With r2SCAN+DMFT at 600 K with a fixed double counting, we obtain for MnRu3Si8 [#12] (double counting: fixed, kelvin: 600) a magnetic ions' share of the states at the poorer edge of the gap by DMFT, taken as 0 if there is no gap or a wide band sets it of 0.00 %.

With PBEsol+DMFT at 600 K with a fixed double counting, we obtain for TcCo2Pt [#63] (double counting: fixed, bands: pbesol, kelvin: 600) a magnetic ions' share of the states at the poorer edge of the gap by DMFT, taken as 0 if there is no gap or a wide band sets it of 0.00 %.

Calculations on K5BaNb6O18 [#123] with r2SCAN+DMFT at 600 K yield a magnetic ions' share of the states at the poorer edge of the gap by DMFT, taken as 0 if there is no gap or a wide band sets it of 0.00 %.

With r2SCAN+DMFT at 600 K with a fixed double counting, we obtain for CoRhGe [#62] (double counting: fixed, bands: r2scan, kelvin: 600) a magnetic ions' share of the states at the poorer edge of the gap by DMFT, taken as 0 if there is no gap or a wide band sets it of 0.00 %.

With PBEsol+DMFT at 600 K with J = 0.31 eV, we obtain for Sr2Ru3O9 [I23] (j: 0.31, double counting: following, bands: pbesol, kelvin: 600) a magnetic ions' share of the states at the poorer edge of the gap by DMFT, taken as 0 if there is no gap or a wide band sets it of 0.00 %.

Calculations on MnO3 [#13] (double counting: fixed, bands: pbesol, kelvin: 600) with PBEsol+DMFT at 600 K with a fixed double counting yield a magnetic ions' share of the states at the poorer edge of the gap by DMFT, taken as 0 if there is no gap or a wide band sets it of 0.00 % and a mean lasting moment of the Mn atoms by DMFT of 0.38 μB.

Calculations on Co7Pd2S8 [#160] (double counting: fixed, bands: pbesol, kelvin: 600) with PBEsol+DMFT at 600 K with a fixed double counting yield a magnetic ions' share of the states at the poorer edge of the gap by DMFT, taken as 0 if there is no gap or a wide band sets it of 0.00 %.

With r2SCAN+DMFT at 600 K with a fixed double counting, we obtain for Y-124 (Ba2YCu4O8) a magnetic ions' share of the states at the poorer edge of the gap by DMFT, taken as 0 if there is no gap or a wide band sets it of 0.00 %.

Calculations on NiTa2NbN4 [#58] (double counting: fixed, bands: r2scan, kelvin: 600) with r2SCAN+DMFT at 600 K with a fixed double counting yield a magnetic ions' share of the states at the poorer edge of the gap by DMFT, taken as 0 if there is no gap or a wide band sets it of 0.00 %.

Calculations on ThNiSi3 [#65] with r2SCAN+DMFT at 600 K with a fixed double counting yield a magnetic ions' share of the states at the poorer edge of the gap by DMFT, taken as 0 if there is no gap or a wide band sets it of 0.00 %.

With PBEsol+DMFT at 600 K with a fixed double counting, we obtain for Ni5Pd10B2 [I4/m] (double counting: fixed, bands: pbesol, kelvin: 600) a magnetic ions' share of the states at the poorer edge of the gap by DMFT, taken as 0 if there is no gap or a wide band sets it of 0.00 %.

With r2SCAN+DMFT at 600 K with a fixed double counting, we obtain for AcNi2Ge [#166] a magnetic ions' share of the states at the poorer edge of the gap by DMFT, taken as 0 if there is no gap or a wide band sets it of 0.00 %.

Calculations on Fe7CoAlSn [#160] (double counting: fixed, bands: r2scan, kelvin: 600) with r2SCAN+DMFT at 600 K with a fixed double counting yield a magnetic ions' share of the states at the poorer edge of the gap by DMFT, taken as 0 if there is no gap or a wide band sets it of 0.00 % and a mean lasting moment of the Fe atoms by DMFT of 1.70 μB.

Calculations on layered perovskite Sr2RuO4 [#139] with PBEsol+DMFT at 600 K yield a magnetic ions' share of the states at the poorer edge of the gap by DMFT, taken as 0 if there is no gap or a wide band sets it of 0.00 %.

Calculations on Nb2O3 [#15] with r2SCAN+DMFT at 600 K yield a magnetic ions' share of the states at the poorer edge of the gap by DMFT, taken as 0 if there is no gap or a wide band sets it of 0.00 %.

With PBEsol+DMFT at 600 K, we obtain for PdCrSbO6 [P42nm] a magnetic ions' share of the states at the poorer edge of the gap by DMFT, taken as 0 if there is no gap or a wide band sets it of 12 %.